Computed values

SnSi7 (P-43m) by PBEsol => unit cell volume (8 atoms) 172.8 Å³, volume per atom 21.60 Å³
Y$_{2}$CoAlO$_{6}$ (yttrium cobalt aluminum oxide) (P2$_{1}$/m, No. 11) by PBE => unit cell volume (20 atoms) 209.2 Å³
BeZn$_{2}$S$_{3}$ (beryllium zinc sulfide) (Imm2, No. 44) by PET-OMat-S (machine-learned potential) => unit cell volume (Z = 2) 217.5 Å³, volume per atom 18.12 Å³
Li2BeGe (F-43m) by r2SCAN => unit cell volume 195.2 Å³, number of atoms in the cell 16
PtSn2Ta2S10 (P-3m1) by r2SCAN+D3(BJ) => unit cell volume 311.2 Å³, number of formula units Z 1
Ni2PdSn (P4/mmm) by SOGGA11 => unit cell volume (Z = 1) 59.27 Å³
RuAg (P63/mmc) by MACE-MPA-0 (machine-learned potential) => unit cell volume (4 atoms) 62.39 Å³
SmPtGeBr$_{7}$ (C2/m, No. 12) by r2SCAN+rVV10 => unit cell volume (Z = 4) 1156 Å³, volume per atom 28.91 Å³
Mg$_{4}$LaSi$_{3}$ (magnesium lanthanum silicide) (P4/mmm, No. 123) by r2SCAN+SOC => unit cell volume 170.9 Å³, number of formula units Z 1
LiRhAl$_{2}$ intermetallic (Fm-3m, No. 225) by LDA => unit cell volume 208.0 Å³, number of atoms in the cell 16
MoWO$_{4}$ (molybdenum tungsten oxide) (Pc, No. 7) by PBEsol => unit cell volume 131.3 Å³, number of formula units Z 2
tetragonal MgZnCdBeSe4 (I-4, #82) by MACE-MPA-0 (machine-learned potential) => unit cell volume (Z = 2) 385.3 Å³, volume per atom 24.08 Å³
Sn$_{2}$Ge$_{3}$C$_{3}$ (P3m1, No. 156) by PBE => unit cell volume (8 atoms) 139.2 Å³
AuCu$_{3}$Sn$_{4}$ intermetallic (P-3m1, No. 164) by PBEsol => unit cell volume (8 atoms) 154.5 Å³
hexagonal close-packed Ni by LDA => unit cell volume 20.10 Å³, number of atoms in the cell 2
W$_{2}$SbAs$_{3}$S$_{4}$ (Pc, No. 7) by HSE06+D3 => unit cell volume 392.0 Å³, number of formula units Z 2
Nb$_{4}$Pt$_{5}$Sn$_{5}$ intermetallic (I-4, No. 82) by r2SCAN => unit cell volume (28 atoms) 604.0 Å³
Si$_{2}$CN$_{4}$ (Aea2, No. 41) by r2SCAN+D4 => unit cell volume (Z = 4) 366.2 Å³
ordered Sc$_{0.5}$Al$_{0.5}$N (P4/mmm, No. 123) by PET-OMat-S (machine-learned potential) => unit cell volume 40.83 Å³, number of atoms in the cell 4, volume per atom 10.21 Å³
Ni$_{3}$Ag$_{3}$Au$_{2}$In$_{16}$ intermetallic (I222, No. 23) by r2SCAN => unit cell volume (Z = 2) 992.4 Å³
BaSrVO4 (Cmcm) by PET-OMat-S (machine-learned potential) => unit cell volume (28 atoms) 416.4 Å³
BeHgCuTe$_{3}$ (beryllium mercury copper telluride) (Imm2, No. 44) by PBEsol => unit cell volume 316.9 Å³, number of formula units Z 2, volume per atom 26.40 Å³
ordered In$_{0.25}$Ga$_{0.25}$Al$_{0.5}$N (P-42m, No. 111) by WC => unit cell volume (8 atoms) 95.65 Å³
MgZn$_{2}$O$_{3}$ (magnesium zinc oxide) (P31m, No. 157) by PBEsol => unit cell volume (12 atoms) 141.8 Å³